formula  symmetry  theory  result
Al2 As1 Ga1 In1 Sb3  Pm  GGA-PBEsol  cell volume (8 atoms) 228.9 Å³
Cu1 Li2  R3m  rev-vdW-DF2  cell volume (hexagonal axes, Z = 3) 130.5 Å³
Ba2 Cu2 S5 Th1  C2/m  r2SCAN+rVV10  cell volume (20 atoms) 471.4 Å³
Al1 In1 Mg2  P2/m  DFT-LDA  cell volume 81.85 Å³; number of formula units Z 1; volume per atom 20.46 Å³
Na2 O4 Rb1 Sb1  I-42m  HSE  cell volume 276.8 Å³; number of formula units Z 2
MgNiZn  Imma  PET-OMat-S (machine-learned potential)  cell volume 175.3 Å³; number of atoms in the cell 12
Sc5Ag4Cd  P4/mmm  r²SCAN  cell volume (10 atoms) 203.2 Å³
Hf1 P1 V2  Cmcm  r²SCAN  cell volume 237.4 Å³; number of formula units Z 4